DFT results

C5H9Br4FeN2 [P2_1] by r2SCAN+rVV10 -> energy offset ΔE to the next same-spin valence band 0.02 eV